Computed values

SnHfS4 (space group P-3m1) was studied in rVV10 (remark: doubtful), where its lattice thermal conductivity along the c axis at 300 K equals 1.650 W/(m K).
SnGeSi3 (space group R3m) was studied in r2SCAN meta-GGA (remark: doubtful), where its lattice thermal conductivity along the c axis at 300 K equals 22.66 W/(m K).